| formula | space group | functional | Re εr at 633 nm wavelength | imaginary part of the dielectric constant at a wavelength of 633 nm |
|---|---|---|---|---|
| HfNi₄Ag | No. 216 | DFT-r2SCAN | -13 | 23 |